First-principles data

1. Fm-3m LiCl(100) on Pnma Sr3GeO(010): r2SCAN+rVV10 with HSE06 band edges band offset VBM(LiCl) − VBM(Sr3GeO) -7.15 eV, band offset CBM(LiCl) − CBM(Sr3GeO) 0.0891 eV
2. Fm-3m HfO2(111) on Fm-3m ZrO2(111): r2SCAN+rVV10 with HSE06 band edges band offset VBM(HfO2) − VBM(ZrO2) 0.28 eV, band offset CBM(HfO2) − CBM(ZrO2) 0.72 eV